First-principles data

Sn2PbP3 (space group C2/m)
functional: r2SCAN+rVV10
total magnetic moment: 0.00 μB/formula unit

Ir2CsB2 (space group I4/mmm)
functional: DFT (r2SCAN)
net moment: 0.00 μB/formula unit

AlCu5O4 (space group R3m)
functional: DFT (r2SCAN)
remark: the magnetic order is undecided
magnetic moment: 0.49 μB per formula unit

HfCrGe (space group Pnma)
functional: DFT-PBE
total spin moment: 0.00 μB/formula unit

Ni2DyP2 (space group I4/mmm)
functional: DFT-PBEsol
remark: other calculations of this phase find no net moment
magnetic moment: 4.65 μB per formula unit

Ba2Na10O7 (space group P-3m1)
functional: DFT (r2SCAN)
total spin moment per formula unit: 0.00 μB

MoGaGdO6 (space group P21)
functional: DFT (r2SCAN)
magnetic moment: 0.00 μB per formula unit

Al10Ru2U (space group Cmcm)
functional: DFT (r2SCAN)
net magnetic moment: 0.00 μB per formula unit